First-principles data

With r²SCAN+rVV10, we obtain for La2Te (space group #139) a shear modulus of 29 GPa and a Young's modulus of 74 GPa.
Calculations on SrCa2LaPt (space group P4/mmm) with r2SCAN yield a quadrupole coupling size (Ca) of 5.06 MHz, a highest NQR line (Ca) of 1.08 MHz and a field gradient's asymmetry (La) of 0.00.
With r2SCAN, we obtain for CsO3 (space group #14) a bulk modulus of 16 GPa.
With r2SCAN, we obtain for Co5B2P (space group #140) a log moment slope with log volume of 2.23 and a hydrostatic bulk modulus of 211 GPa.
With r2SCAN, we obtain for Pt3Cr (space group #221) (using the CrAu3 cell parameters) a lowest optical phonon at the zone centre (negative if imaginary) of 79.18 cm⁻¹.
Calculations on SiSe2 (space group #122) with MPB, on r²SCAN with the gap of HSE06 yield a least pitch of two waveguides at 1310 nm of 1317 nm.
Calculations on Cu2InBTe4 (space group I-4) with r2SCAN yield a formation energy of -0.10 eV/atom.
With r²SCAN+rVV10 with HSE06 band edges, we obtain for substitutional La on the Ba site in Bi2ZnBa2 (space group #72) a transition level above valence band (+1/0) of 0.53 eV and a transition level below conduction band (+1/0) of 0.02 eV.
With r2SCAN, we obtain for CoIrCuSi (space group F-43m) a permittivity at 633 nm (ε1) of -5.7 and a permittivity at 633 nm (ε2) of 15.
Calculations on OsHBrCl6 (space group #1) with r²SCAN+rVV10 yield an energy above hull of 82 meV/atom, a cohesive energy of 2.76 eV/atom, a density of 3.47 g/cm³ and a formation energy with spin-orbit coupling of -0.510 eV/atom.
Calculations on CuCe3SiS7 (space group #173) (temperature: 600 K) with r2SCAN yield a median free path (heat carriers) of 31 nm, a median speed (heat carriers) of 2.5 km/s and a median lifetime (heat carriers) of 7.8 ps.
Calculations on Al4AgLaGe2 (space group #166) with r2SCAN yield a plasma frequency of 3.58 eV, a rms Fermi velocity of 7.12 ×10⁵ m/s, a resistivity times mean free path of 28.1 ×10⁻¹⁶ Ω m², a lowest plasma frequency of 1.82 eV, a highest plasma frequency of 4.19 eV and a resistivity times mean free path along best axis of 20.7 ×10⁻¹⁶ Ω m².